{"compound": "UNpCo2", "space_group": "P213", "method": "r2SCAN", "electron group velocity at the Fermi surface [10⁵ m/s]": 1.34}